Within r2SCAN+rVV10, CaZn2As2 (calcium zinc arsenide) (space group P-3m1) is found to have a cell volume of 102.6 Å³ and a number of atoms in the cell of 5.

the V-Pd-Ga compound VPdGa (space group P63/mmc) was studied in DFT-PBEsol (remark: not the ground state; doubtful), where its cell volume equals 83.46 Å³ and its number of formula units Z equals 2.

AsClF4 (space group Imm2) was studied in r2SCAN+rVV10, where its cell volume equals 217.0 Å³ and its number of atoms in the cell equals 12.

Within DFT-r2SCAN, Ce3Nd2O9 (cerium neodymium oxide) (space group I-4m2) is found to have a cell volume (28 atoms) of 417.5 Å³ and a volume per atom of 14.91 Å³.

Ti13C12 (titanium carbide) (space group R-3) was studied in DFT-r2SCAN, where its cell volume (hexagonal axes, Z = 3) equals 792.8 Å³ and its volume per atom equals 10.57 Å³.

ZnHg3SeTe3 (space group Pmm2) was studied in r2SCAN+SOC, where its cell volume equals 255.3 Å³ and its number of atoms in the cell equals 8.

TiSiO4 (titanium orthosilicate) (space group Cmmm) was studied in DFT-PBEsol, where its cell volume (Z = 2) equals 109.4 Å³.

NbTiSi4 (niobium titanium silicide) (space group C2/m) was studied in MACE-MPA-0 (machine-learned potential), where its cell volume (24 atoms) equals 351.0 Å³.

K2PtH4 (potassium platinum hydride) (space group I4/mmm) was studied in DFT-r2SCAN, where its cell volume (14 atoms) equals 254.4 Å³.

Rb8In27Sb19 (rubidium indium antimonide) (space group R3) was studied in r2SCAN+rVV10, where its cell volume (hexagonal axes) equals 5583 Å³, its number of atoms in the cell equals 162 and its volume per atom equals 34.46 Å³.

Within DFT-PBEsol, KErTe2 (space group R-3m) is found to have a cell volume (hexagonal axes) of 410.0 Å³, a number of formula units Z of 3 and a volume per atom of 34.17 Å³.

Mg4SSe2Te (space group I-42m) was studied in DFT-PBEsol, where its cell volume (16 atoms) equals 428.4 Å³.

AcBiOS2 (space group C2/m) was studied in rev-vdW-DF2, where its cell volume equals 482.8 Å³ and its number of formula units Z equals 4.

Within r2SCAN+U+rVV10, TlFeCl3 (thallium iron trichloride) (space group C2/c) is found to have a cell volume of 489.6 Å³ and a number of formula units Z of 4.

Within rVV10, CsCl-type RhSc is found to have a cell volume (2 atoms) of 34.06 Å³.

Within MS2, the Mg-Zr-Ga compound MgZrGa2 (space group P4/mmm) is found to have a cell volume of 70.80 Å³, a number of formula units Z of 1 and a volume per atom of 17.70 Å³.

Zn3Ti9CN2 (space group P-3m1) was studied in PET-MAD-S 1.6 (machine-learned potential), where its cell volume (15 atoms) equals 206.7 Å³.

Within r2SCAN+rVV10, BaVO3 (barium vanadium oxide) (space group Cmmm) is found to have a cell volume (10 atoms) of 119.6 Å³ and a volume per atom of 11.96 Å³.

Within DFT-PBE, trigonal selenium is found to have a cell volume of 89.58 Å³, a number of atoms in the cell of 3 and a volume per atom of 29.86 Å³.

zincblende Si0.5Ge0.5 was studied in SCAN, where its cell volume equals 170.7 Å³ and its number of atoms in the cell equals 8.

LiBa3N (space group P63/mmc) was studied in SevenNet-0 (machine-learned potential), where its cell volume equals 412.6 Å³, its number of atoms in the cell equals 10 and its volume per atom equals 41.26 Å³.

the Ca-La-Au-Sn compound CaLa2Au3Sn3 (space group R3m) was studied in DFT-r2SCAN, where its cell volume (hexagonal axes, Z = 3) equals 716.0 Å³.

InNaPH (space group P63mc) was studied in DFT-r2SCAN, where its cell volume equals 160.1 Å³ and its number of formula units Z equals 2.

ScLuY2O6 (scandium lutetium yttrium oxide) (space group I-42m) was studied in DFT-r2SCAN, where its cell volume (20 atoms) equals 281.2 Å³.

the Ta-Au compound TaAu3 (space group Pmmn) was studied in r2SCAN+rVV10, where its cell volume (8 atoms) equals 136.1 Å³ and its volume per atom equals 17.01 Å³.

Within PET-MAD-S 1.6 (machine-learned potential), Zr2SC MAX phase is found to have a cell volume (8 atoms) of 124.4 Å³.

Na2PmHoS4 (sodium promethium holmium sulfide) (space group P2/m) was studied in DFT-r2SCAN, where its cell volume (Z = 1) equals 185.7 Å³.

Within PBE+D3(BJ), MoAs2 (molybdenum diarsenide) (space group I4/mmm) is found to have a cell volume (Z = 2) of 94.15 Å³.

Within r2SCAN+rVV10, AgPb2InS4 (silver lead indium sulfide) (space group C2/m) is found to have a cell volume (Z = 2) of 366.2 Å³.

Within SCAN, GeSi2 (space group I41/amd) is found to have a cell volume of 248.6 Å³ and a number of formula units Z of 4.

Within PET-OMat-S (machine-learned potential), MoTiHf6C6N2 (space group Imm2) is found to have a cell volume (32 atoms) of 376.3 Å³.

Ga7Te10 (gallium telluride) (space group R32) was studied in PET-MAD-S 1.6 (machine-learned potential), where its cell volume (hexagonal axes, Z = 6) equals 3294 Å³.